Simulation summary

| formula | space group | theory | magnetocrystalline anisotropy field μ₀H_A [T] | dimensionless magnetic hardness (κ) | upper limit of the energy product [kJ/m³] | magnetization due to electron spin [T] |
|---|---|---|---|---|---|---|
| tetragonal Co4TaTi5 | P4/mmm, #123 | r2SCAN with spin–orbit coupling | 3.5 | 2.52 | 15 | 0.28 |